DFT results

Ca2NpMoO6 (P21/c) | r2SCAN+U | electron effective mass: 12.00 m_e
PbBi₂Te₄/WSi₂N₄ van der Waals heterostructure | HSE06 with r2SCAN's spin-orbit shift | calculated lower sheet's gap: 2.73 eV
Sr₂NiCu (R3m) | PBEsol | elastic constant C13: 10.66 GPa | elastic constant C33: 33.84 GPa | elastic constant C44: 5.46 GPa | Poisson's ratio (Hill average): 0.310 | longitudinal speed of sound in a polycrystal: 3.127 km/s | transverse speed of sound in a polycrystal: 1.640 km/s
ordered LiTa₀.₁₂₅Nb₀.₈₇₅O₃ (R3), substitutional nitrogen on the oxygen site, 9b site (0.15, 0.67, 0.72) | r2SCAN with HSE06 band edges | transition level above valence band (+3/+2): 1.89 eV | transition level below conduction band (+3/+2): 3.15 eV
La₂Zn₄Ga₃Ge (P4̄m2) | r2SCAN | quadrupole coupling size (Ge): 45.5 MHz | highest NQR line (Ge): 7.58 MHz
Ca₂PI (R3̄m), evaluated at temperature T = 300 K | r2SCAN+rVV10 | lattice thermal conductivity: 3.0 W/(m K) | isotopically pure lattice thermal conductivity: 3.0 W/(m K) | lattice thermal conductivity in 100 nm grains: 2.3 W/(m K) | lattice thermal diffusivity: 2.3 mm²/s | isochoric heat capacity: 1.34 MJ/(m³ K) | heat capacity weighted anharmonic linewidth percent of frequency: 1.9
TiPdCuSn (F4̄3m) | r2SCAN | interband ε2 (0.5 eV): 4.5 | interband ε2 (0.75 eV): 23 | interband ε2 (1 eV): 20 | interband ε2 (1.25 eV): 18 | interband ε2 (1.5 eV): 21 | interband ε2 (2 eV): 14
CsRb₂H₃ (P3̄m1) | r2SCAN+rVV10 | electron effective mass: 0.52 m_e